First-principles data

formula	space group	theory	DMFT resistivity at 600 K [uOhm cm]
Fe4Ni15Ge	P4/mmm	r2SCAN+DMFT at 600 K with a fixed double counting, paramagnetic, with an assumed rate for phonons	106